Calculations on RhAgCs2Br6 (No. 225) with r2SCAN+rVV10 yield an electrons per atom (filled shells, Cs 5p) of 6.0, a band centre from the valence band top (filled shells, Cs 5p) of -6.79 eV, an electrons per atom (filled shells, Ag 4d) of 9.8, a band centre from the valence band top (filled shells, Ag 4d) of -2.91 eV, an electrons per atom (filled shells, Rh 4d) of 7.8 and a band centre from the valence band top (filled shells, Rh 4d) of -1.67 eV. Calculations on MgGeBr4 (No. 12) with r2SCAN+rVV10 yield an electrons per atom (filled shells, Ge 4s) of 2.0, a band centre from the valence band top (filled shells, Ge 4s) of -6.23 eV, an electrons per atom (filled shells, Ge 4p) of 1.6, an electrons per atom (filled shells, Br 4p) of 5.5 and a band centre from the valence band top (filled shells, Br 4p) of -2.64 eV. With r2SCAN, we obtain for Zn6Au3La2 (No. 189) an electrons per atom (filled shells, La 5d) of 2.4, a band centre from the Fermi level (filled shells, La 5d) of -2.59 eV, an electrons per atom (filled shells, La 4f) of 0.2, a band centre from the Fermi level (filled shells, La 4f) of -1.98 eV, an electrons per atom (filled shells, Au 5d) of 9.6 and a band centre from the Fermi level (filled shells, Au 5d) of -5.16 eV. Calculations on PrCo4B4 (P42/n) with r2SCAN yield an electrons per atom (filled shells, Pr 5d) of 2.2, a band centre from the Fermi level (filled shells, Pr 5d) of -3.68 eV, an electrons per atom (filled shells, Co 3d) of 7.8, a band centre from the Fermi level (filled shells, Co 3d) of -2.43 eV, an electrons per atom (filled shells, B 2p) of 2.5 and a band centre from the Fermi level (filled shells, B 2p) of -4.34 eV.